Na2AlGaSe4 [I-4]
functional: DFT (r2SCAN)
mass density: 3.624 g cm⁻³
mean nearest-neighbour distance: 2.518 angstrom
a-axis lattice constant: 6.621 angstrom
lattice parameter c: 9.584 angstrom
average nearest-neighbor distance around Al (CN = 4): 2.389 angstrom
average nearest-neighbor distance around Ga (CN = 4): 2.411 angstrom

RuMgLa2Sr2O8(0 0 1) [P-1], terminated by a half-occupied layer of O over 2 Sr
functional: DFT (r2SCAN)
scalar surface stress ½ Tr f (positive if tensile): 0.3 N/m

BiSb3Te6 [R3m]
functional: HSE06 + SOC
S (undoped, 300 K): 135 μV K⁻¹
S (undoped, 600 K): 78 μV K⁻¹

ZnRhHo [Pnma]
functional: DFT (r2SCAN)
density of states at the Fermi level: 0.44 per eV per atom

Zn5MgY6 [Immm]
functional: DFT (r2SCAN)
mean Bader charge on yttrium atoms: 1.41 e
mean Bader charge on magnesium atoms: 0.24 e
mean Bader charge on zinc atoms: -1.74 e

RhSrKO3 [C2/m]
functional: DFT (r2SCAN)
Sr NQCC (absolute value): 15.1 MHz
Sr NQR frequency ν_NQR (highest line): 2.49 MHz
electric field gradient (EFG) Vzz at rhodium nuclei: -3.59 ×10²¹ V/m²
asymmetry parameter η of the Rh EFG tensor: 0.44

CoZrP [P6_3/mmc]
functional: DFT (r2SCAN)
imaginary dielectric function ε2 (interband only) at 0.5 eV: 38
imaginary dielectric function ε2 (interband only) at 0.75 eV: 30
imaginary dielectric function ε2 (interband only) at 1 eV: 25
imaginary dielectric function ε2 (interband only) at 1.25 eV: 24
imaginary dielectric function ε2 (interband only) at 1.5 eV: 20
imaginary dielectric function ε2 (interband only) at 2 eV: 14

Sc2TiO5 [Cmc21]
functional: DFT (r2SCAN)
E_hull: 0.0 meV atom⁻¹
cohesive energy (E_coh): 7.03 eV per atom
mass density: 3.62 g cm⁻³

Ga2NiY2 [C2/m]
functional: DFT (r2SCAN)
stiffness coefficient c46: 13.1 GPa

C12H12BrPS [P-1]
functional: r²SCAN+rVV10 shifted to the HSE06 gap
direct-transition absorption onset at α = 1 × 10⁴ cm⁻¹: 3.45 eV
calculated E_onset − Eg: 0.03 eV
direct-transition absorption onset at α = 10 × 10⁴ cm⁻¹: 3.79 eV
α at 589 nm (direct transitions only): 0.00 per μm
limiting efficiency of a 0.5-micrometre-thick solar cell based on the direct absorption spectrum: 1.5 %

Cs3ScU2Te6 [C2/m]
functional: r²SCAN+rVV10
valence-band effective DOS at room temperature: 5.5e+20 cm⁻³
separation of the two highest valence bands in the VBM spin channel: 0.00 eV
magnitude of the VBM offset between spin channels: 1.35 eV

lithium aluminum nitride (Li3AlN2) [Ia-3], Tm incorporated on the Li sublattice
functional: r²SCAN with HSE06 band edges
remark: further charges may be stable
unpaired electron count excluding 4f shells at charge +2: 0.00
unpaired electron count excluding 4f shells at charge +1: 1

amorphous Ta0.2Te0.8O2.1
functional: r²SCAN+rVV10
remark: a learned potential made the glass; this method failed its lab check; its conductivities tend to be low
600 K thermal conductivity by the Allen-Feldman (AF) method: 0.618 W/(m K)

VNi3Se4 [P-42m], -1% biaxial strain in the (001) plane
functional: DFT (r2SCAN)
density of states N(E) averaged over approximately EF ± 0.2 eV: 1.019 states/eV per atom
E_strained − E_unstrained: 0.898 meV atom⁻¹
mean in-plane normal stress in the tension-positive convention: -0.813 GPa

Ir2AuS4 [Fd-3m]
functional: DFT (r2SCAN)
modulus of elasticity in shear: 32.0 GPa
tensile modulus: 88.6 GPa
Poisson's ratio: 0.39
mass density: 9.23 g cm⁻³
incompressibility K: 129 GPa
universal elastic anisotropy index: 0.10

Hf2YN3(10-11) [P-3m1], terminated by a half-occupied layer of Y over N
functional: DFT (r2SCAN)
scalar surface stress ½ Tr f (positive if tensile): 2.5 N/m

AgTe2S [Cm]
functional: r²SCAN+rVV10
remark: metallic, and in good metals electrons carry most of the heat
B/G ratio: 2.85
speed of longitudinal sound waves: 2.98 km/s
transverse sound velocity: 1.46 km/s
average speed of sound: 1.64 km/s
TD: 165 K
glass limit of κ_lat: 0.37 W/(m K)

GaPd9Nb2 [P4/mmm]
functional: DFT (r2SCAN)
R(450 nm): 60 %
R(550 nm): 64 %
R(633 nm): 62 %
R(650 nm): 62 %

Au5Rb(10-10) [P6/mmm], terminated by RbAu over Au
functional: DFT (r2SCAN)
workfunction: 3.0 eV

SnCuHf [P-6m2]
functional: DFT (r2SCAN)
room-temperature resistivity: 84 μΩ-cm

MgCo2O4 [Fd-3m]
functional: DSH
calculated direct gap Eg,dir: 6.083 eV

C9H16N2O6 [Cc]
functional: r²SCAN+rVV10 shifted to the HSE06 gap
n (λ = 589 nm, E at 24° to a): 1.56
index of refraction along b at a wavelength of 589 nm: 1.62
refractive index at 20° from [001] at a wavelength of 589 nm: 1.64

In4S2Se3Te [Pm], 2D form, layer count 2
functional: r²SCAN+D4
calculated direct gap Eg,dir: 0.533 eV

GaCo4CuSe8 [F-43m], T/K = 300
functional: DFT (r2SCAN)
Λ_median of heat-carrying phonons: 110 nm
median speed of heat-carrying phonons: 2.6 km/s
median relaxation time of heat-carrying phonons: 36 ps